DFT results

Formula	Symmetry	Theory	Theoretical smallest direct band-gap energy Eg,dir [eV]
Mg₃B₂N₄	#199	HSE06	4.96